{"compound": "aluminum yttrium hafnium oxynitride glass (Al₀.₅₈Y₀.₃Hf₀.₁₂O₁.₀₅₉N₀.₃₃₄)", "method": "r2SCAN+rVV10", "remark": "a learned potential made the glass", "density [g/cm³]": 4.718, "Young's modulus [GPa]": 138.095, "mean coordination of the cations": 4.972, "mean bond length [Å]": 2.051, "formation energy [eV/atom]": -2.963}
{"compound": "amorphous Zr77Ni9P8Ta6", "method": "r2SCAN", "remark": "a learned potential made the glass", "density [g/cm³]": 7.071, "mean coordination": 12.25, "mean bond length [Å]": 3.101, "formation energy [eV/atom]": -0.209}
{"compound": "Os3 Pu5", "space_group": "I4/mcm", "expt.": "density = 17.48 g/cm³ (W5Si3 type, X-ray density)", "method": "r2SCAN", "density [g/cm³]": 17}
{"compound": "Au1 Bi1 Se2", "space_group": "R3̄m", "method": "r2SCAN+rVV10", "density [g/cm³]": 7.40}